First-principles data

- BaFeO4 (Pnma), compare: mixture: RPBE against the same mixture relaxed again energy above the competing-phase mixture (RPBE) -165 meV atom⁻¹